Simulation summary

Ti2Mo3Si3 (P1, no. 1) was studied in r2SCAN+rVV10, where its energy above competing phases equals -21 meV/atom and its states at Fermi level equals 0.51 per eV per atom.
Within r2SCAN, molybdenum dioxide (Pbcn, no. 60) is found to have an energy above competing phases of 52 meV/atom and a states at Fermi level of 0.28 per eV per atom.
PaSi (Cmcm) was studied in r2SCAN, where its energy above competing phases equals 42 meV/atom and its states at Fermi level equals 1.56 per eV per atom.
Within r2SCAN+rVV10, LaIrSi2P (I4mm) is found to have an energy above competing phases of 106 meV/atom and a states at Fermi level of 0.28 per eV per atom.
NiPdO4 (P2/m, no. 10) was studied in r2SCAN+rVV10, where its energy above competing phases equals 51 meV/atom.
CaNiTi2O6 (R3, no. 146) was studied in r2SCAN+U, where its energy above competing phases equals 29 meV/atom.
Within r2SCAN, CuBe (Cmcm) is found to have an energy above competing phases of 52 meV/atom and a states at Fermi level of 0.23 per eV per atom.
Within r2SCAN+U, V2O3F (Amm2, no. 38) is found to have an energy above competing phases of 5 meV/atom.
NaMnCl4 (R-3, no. 148) was studied in r2SCAN+U, where its energy above competing phases equals 25 meV/atom.
RbFeO2 (Pna21) was studied in r2SCAN+U, where its energy above competing phases equals 7 meV/atom.
Pa8Ni6In (R-3, no. 148) was studied in r2SCAN, where its energy above competing phases equals 49 meV/atom and its states at Fermi level equals 1.19 per eV per atom.
sodium hydroxide (Cmcm, no. 63) was studied in r2SCAN, where its energy above competing phases equals -135 meV/atom.